Simulation summary

Compound & Symmetry & Theory & Volume of the conventional unit cell [Å³] & Number of atoms in the cell \\
\hline
C₂CuNa & No. 123 & MACE-MPA-0 (machine-learned potential) & 70.97 & 4 \\